tetragonal Ga7Ta (#123) was studied in the learned potential PET-MAD, at its own relaxed structure and not DFT's, where its V_0 (MLIP-relaxed structure) equals 18.75 Å^3/atom, its E_f (MLIP energies, MLIP-relaxed geometries) equals -0.045 eV atom⁻¹ and its MLIP energy above competing phases (MLIP-relaxed structures) equals 74 meV atom⁻¹.